DFT results

MPB, on r2SCAN+rVV10 gives Hg3Mo8Se16 (R-3m, rhombohedral) (gap: own, wavelength: 1550, height: 310) a least pitch of two waveguides at 1550 nm of 801 nm.